Computed values

Sr2TiRuO6 (P4/mmm)
functional: DFT-r2SCAN
log moment slope with log volume: 0.26
hydrostatic bulk modulus: 191 GPa